DFT results

Within vdW-DF3-opt2, the Cd_Ag defect in tetragonal AgInS₂ (1 in 8) (remark: doubtful: it includes the strain energy of another functional's geometry) is found to have an energy of substitution of -0.19 eV.

TlPb4Sb3O13 (space group R3m) was studied in DFT-r2SCAN, where its hull distance equals 0.0 meV/atom, its crystal binding energy relative to isolated atoms equals 4.19 eV per atom, its density ρ equals 8.73 g/cc and its SOC-corrected formation energy equals -1.360 eV per atom.

Within r²SCAN+rVV10, a P6₃/mmc Nb₂AlC(0001)/Pmc2₁ AlGaN₂(100) [wurtzite (11-20)] junction (remark: this method failed a lab check: work of separation) is found to have a W_sep of 3.31 J/m^2.

Within r²SCAN with HSE06 band edges, the V_Mg defect in MgZn₂O₃ (magnesium zinc oxide) (space group Imm2, orthorhombic) (remark: further charges may be stable) is found to have a zero-phonon line energy E_ZPL for capture of an electron by the defect with charge -1 of 1.04 eV, a relaxation energy for electron capture in charge state -1 of 0.64 eV, an average vibrational quantum for electron capture by a centre of charge -1 of 52 meV, a lower bound on the electron–phonon coupling strength (Huang–Rhys S) for electron capture at defect charge -1 of 12.3 and a classical energy barrier to non-radiative electron capture by the defect in charge state -1 of 0.06 eV.

the Ba-Sr-Ca compound Ba₂Sr₆Ca₃ (space group Immm, orthorhombic) was studied in DFT-r2SCAN, where its plasma energy ħω_p equals 1.69 eV, its RMS Fermi velocity equals 2.68 ×10⁵ m/s, its electrical resistivity times electron MFP equals 50.2 ×10⁻¹⁶ Ω m², its min. plasma freq. equals 1.33 eV, its maximum plasma frequency equals 1.94 eV and its resistivity scaling figure of merit ρλ for the best axis equals 37.2 ×10⁻¹⁶ Ω m².

Within r²SCAN+rVV10, LaMgTe₂ (lanthanum magnesium telluride) (space group Amm2, orthorhombic) is found to have an avg. Bader charge (La) of 1.53 e, an avg. Bader charge (Mg) of 1.33 e and an avg. Bader charge (Te) of -1.43 e.

Within r²SCAN+rVV10, CdTe₂ (cadmium telluride) (space group Pbca, orthorhombic) is found to have a net magnetic moment μ of 0.00 μ_B/atom.

EuThSi₂O₇ (space group C2, monoclinic) was studied in DFT-r2SCAN, where its net magnetic moment μ equals 0.64 μ_B/atom.

Ti5Ru4Ga (space group P4/mmm) was studied in DFT-r2SCAN, where its bulk modulus B_0 equals 202 GPa.

Within DFT-r2SCAN, the Y-Cu-Al compound Y₄CuAl₃ (space group P4/mmm, tetragonal) is found to have a lightness in the CIE L*a*b* color space of 79, an a* coordinate in CIELAB color space of -1, a b* of -1 and a C* of 2.

ScAlCr₂O₆ (scandium aluminum chromium oxide) (space group R3, rhombohedral) was studied in r²SCAN+U, where its conduction-band density-of-states effective mass equals 4.6 m0, its 300 K effective density of conduction-band states N_C equals 2.5e+20 cm^-3, its ΔE to next CB (same spin) equals 0.19 eV, its energy of the opposite-spin conduction band minimum above the CBM equals 0.48 eV, its hole effective mass m_h* equals 5.7 m0 and its m*_DOS,h equals 12 m0.

Within r²SCAN with HSE06 band edges, the Mg_Hg defect in Hg₂P₂O₇·2H₂O (space group P1̄, triclinic) (site 2i at 0.19 0.23 0.02) is found to have an ε(+/0) − E_v of 0.90 eV and an E_c − ε(+/0) of 2.88 eV.